CdHgSSe (space group P3m1) / PBEsol / volume of the conventional unit cell (4 atoms) 107.5 Å³
SrSc7Cr8Te8O48 (space group #2) / r2SCAN+U / volume of the conventional unit cell (72 atoms) 823.7 Å³